Simulation summary

## VNi5Pd2 (Pbam)
DFT-r2SCAN results
site moments (V): -0.78 μB
site moments (Pd): 0.12 μB

## La2NiInO6 (P-1)
r2SCAN+U results
theoretical least direct gap: 0.79 eV